First-principles data

Fd-3m ZrMo2(110) on R-3 MgTiO3(01-12) | r²SCAN+rVV10 (remark: this method failed a lab check: work of separation) | work of separation: 2.27 J/m²
tetragonal Y<sub>4</sub>SbSe<sub>3</sub> (space group I4/mmm, tetragonal) | GGA-PBEsol | density: 6.04 g/cm³ | energy above competing phases: 19 meV/atom | states at Fermi level: 0.46 per eV per atom
tetragonal Be<sub>2</sub>BaAs<sub>2</sub> (space group I4/mmm, tetragonal) | r2SCAN meta-GGA | mean electron mass: 0.50 electron masses
Cs5AgI4 (space group I4/mmm) | r²SCAN+rVV10 | energy of formation: -1.36 eV per atom
monoclinic CsPbB<sub>3</sub>F<sub>12</sub> (space group Cm, monoclinic) | r²SCAN + spin-orbit coupling | valence spin splitting: 3 meV | conduction spin splitting: 47 meV | conduction spin splitting coefficient α: 0.21 eV Å
tetragonal In<sub>2</sub>BiS<sub>4</sub> (space group P4/nnc, tetragonal) | r²SCAN+rVV10 | electrons per atom (filled shells, S 3p): 4.6 | band centre from the valence band top (filled shells, S 3p): -2.27 eV
amorphous Al48Zr31La21 oxide | r²SCAN+rVV10 (remark: a learned potential made the glass) | mean Born charge (Al): 2.85 e | mean Born charge (La): 4.12 e | mean Born charge (O): -2.25 e | mean Born charge (Zr): 4.78 e
orthorhombic Ag<sub>6</sub>Mg<sub>5</sub>Sc (space group Immm, orthorhombic) | r2SCAN meta-GGA | plasma frequency: 5.23 eV | rms Fermi velocity: 7.02 ×10⁵ m/s | resistivity times mean free path: 13.5 ×10⁻¹⁶ Ω m² | lowest plasma frequency: 4.75 eV | highest plasma frequency: 5.50 eV | resistivity times mean free path along best axis: 12.5 ×10⁻¹⁶ Ω m²
orthorhombic AlCoCrB<sub>2</sub> (space group Amm2, orthorhombic) | r2SCAN meta-GGA | elastic constant (C11): 375 GPa | elastic constant (C12): 98.1 GPa | elastic constant (C13): 114 GPa | elastic constant (C22): 421 GPa | elastic constant (C23): 115 GPa | elastic constant (C33): 329 GPa
tetragonal BiNi<sub>2</sub>Sc<sub>5</sub> (space group I4/mcm, tetragonal) | r2SCAN meta-GGA | resistivity times mean free path along worst axis: 35.6 ×10⁻¹⁶ Ω m² | spin polarisation of current: -11 %
monoclinic Sr<sub>2</sub>Si<sub>5</sub>N<sub>8</sub> (space group Cc, monoclinic) | r2SCAN meta-GGA | volume: 12.5 Å³ per atom
rhombohedral In<sub>2</sub>Zn<sub>2</sub>RbF<sub>7</sub> (space group R32, rhombohedral) | r2SCAN meta-GGA | field gradient Vzz (Rb): 1.30 ×10²¹ V/m² | field gradient's asymmetry (Rb): 0.00 | quadrupole coupling size (Rb): 4.19 MHz | highest NQR line (Rb): 2.09 MHz | field gradient Vzz (Zn): 3.96 ×10²¹ V/m² | field gradient's asymmetry (Zn): 0.00